## LiPd₂F₅ (No. 20)
r2SCAN meta-GGA results
calculated direct band gap: 1.86 eV

## SrPb3GeSe5 (Cm)
HSE06 hybrid DFT results
calculated direct band gap: 1.51 eV

## Na₂PtS₂ (No. 71)
HSE06 hybrid DFT results
calculated direct band gap: 2.66 eV

## LaCuSe2 (P21/c)
DFT (PBE) results
calculated direct band gap: 0.86 eV